First-principles data

Calculations on cubic cuprous nitride with r2SCAN+rVV10 yield a cell volume (Z = 1) of 53.79 Å³ and a volume per atom of 13.45 Å³.